DFT results

According to r²SCAN, Mo3Tc (Fm-3m) has a unit-cell volume of 245.0 Å³ and a number of formula units Z of 4.